K3LiBr4 (Pm-3m) was studied in DFT-PBEsol (remark: doubtful: the cell and its end members may not have kept one structure), where its formation energy referenced to the Fm-3m phases of LiBr and KBr equals 80.05 meV atom⁻¹.